Calculated properties

1. Ag2Al2S3Te (C2, no. 5), under uniaxial strain of +0.8% in the [001] direction: GW (G0W0 from HSE06) computed electronic band gap 3.02 eV
2. Al5As2P3 (R3m): SCAN+rVV10 computed electronic band gap 1.55 eV
3. BaYScO4 (Pnma, no. 62): HSE06 computed electronic band gap 5.28 eV
4. Mo3AsP2 (P-6m2, no. 187), with the lattice vectors of Ta3AsP2: HSE06 computed electronic band gap 0.00 eV
5. CsGaH4 (P42/nmc): HSE06 computed electronic band gap 5.74 eV
6. In4Pb (C2/m, no. 12): LDA computed electronic band gap 0.00 eV
7. La2InGe (Amm2, no. 38): r2SCAN+SOC computed electronic band gap 0.00 eV
8. La2Pt4Sb3As (P-4m2): HSE06 computed electronic band gap 0.00 eV
9. Ca2Nb2O7 (Fd-3m): an optimally tuned hybrid with spin-orbit coupling computed electronic band gap 3.67 eV [measured: Ca2Nb2O7 (phase not stated): band gap 4.3 eV (powder)]
10. RbKAgP (P2_1/m, no. 11): HSE06 computed electronic band gap 1.84 eV
11. LaMgAuTe3 (P21/m): HSE06 computed electronic band gap 0.48 eV
12. Cs8At3Br4 (C2/m, no. 12): HSE06 computed electronic band gap 0.00 eV
13. Rh5CuAl6 (Immm, no. 71), (001) slab, 12.8-Å-thick slab: HSE06 computed electronic band gap 0.00 eV
14. RhPt2Zn (Cmmm), -4.5% biaxial strain in the (001) plane, other dimensions held: OFR2 computed electronic band gap 0.00 eV
15. Ru4IrCo (P3m1), -0.8% uniaxial strain along [11-20]: r2SCAN computed electronic band gap 0.00 eV
16. 4H-silicon carbide (P6_3mc, no. 186): HSE06 computed electronic band gap 3.17 eV [measured: band gap 3.25 eV (4H, indirect)]